r2SCAN predicts that Y2MnFeGe2C [Cm] has a centre of gravity of the occupied Ge 4s states with respect to the Fermi energy of -9.15 eV, an occupation n_4p per Ge atom of 3.2, a centre of gravity of the occupied Ge 4p states with respect to the Fermi energy of -3.09 eV, an occupation n_2p per C atom of 3.4 and a centre of gravity of the occupied C 2p states with respect to the Fermi energy of -3.50 eV.
r2SCAN+rVV10 gives orthorhombic In5Ga2Bi2 [Cmce] a centre of gravity of the occupied Ga 4p states with respect to the Fermi energy of -3.77 eV, an occupation n_6s per Bi atom of 1.8, a centre of gravity of the occupied Bi 6s states with respect to the Fermi energy of -10.77 eV, an occupation n_6p per Bi atom of 3.1 and a centre of gravity of the occupied Bi 6p states with respect to the Fermi energy of -2.73 eV.
r2SCAN+rVV10 gives monoclinic In5Sn2Bi4 [P2/m] a centre of gravity of the occupied Sn 5p states with respect to the Fermi energy of -2.58 eV, an occupation n_6s per Bi atom of 1.8, a centre of gravity of the occupied Bi 6s states with respect to the Fermi energy of -10.73 eV, an occupation n_6p per Bi atom of 3.0 and a centre of gravity of the occupied Bi 6p states with respect to the Fermi energy of -2.82 eV.
r2SCAN+rVV10 predicts that rhombohedral Zn2GaCr3Te8 [R-3m] has a centre of gravity of the occupied Cr 3d states with respect to the Fermi energy of -2.37 eV, an occupation n_5s per Te atom of 1.8, a centre of gravity of the occupied Te 5s states with respect to the Fermi energy of -11.38 eV, an occupation n_5p per Te atom of 4.6 and a centre of gravity of the occupied Te 5p states with respect to the Fermi energy of -2.84 eV.
r2SCAN+rVV10 predicts that hexagonal BaIn2Bi2 [P6_3/mmc] has a centre of gravity of the occupied Bi 6s states with respect to the Fermi energy of -11.12 eV, an occupation n_6p per Bi atom of 3.9 and a centre of gravity of the occupied Bi 6p states with respect to the Fermi energy of -2.49 eV.
r2SCAN+rVV10 predicts that orthorhombic LaMgTe2 [Amm2] has a centre of gravity of the occupied Te 5p states with respect to the Fermi energy of -3.27 eV.
r2SCAN+rVV10 predicts that monoclinic Cu2PuS3 [P2_1/m] has a centre of gravity of the occupied S 3p states with respect to the Fermi energy of -3.60 eV.
r2SCAN+rVV10 gives monoclinic Ag5Ge2Te7 [C2] a centre of gravity of the occupied Te 5s states with respect to the Fermi energy of -11.26 eV, an occupation n_5p per Te atom of 4.4 and a centre of gravity of the occupied Te 5p states with respect to the Fermi energy of -2.69 eV.
r2SCAN+rVV10 predicts that monoclinic SrLa4Te5 [C2/m] has a centre of gravity of the occupied Te 5p states with respect to the Fermi energy of -3.93 eV.
r2SCAN predicts that Yb2Co12P7 [P-6] has a centre of gravity of the occupied P 3p states with respect to the Fermi energy of -5.44 eV.
r2SCAN predicts that trigonal Li3YbSb2 [P-3m1] has a centre of gravity of the occupied Sb 5p states with respect to the Fermi energy of -1.69 eV.
r2SCAN+rVV10 gives orthorhombic Bi2CuTiS5 [Cmc2_1] a centre of gravity of the occupied Ti 3d states with respect to the Fermi energy of -3.33 eV, an occupation n_3p per S atom of 4.7 and a centre of gravity of the occupied S 3p states with respect to the Fermi energy of -3.99 eV.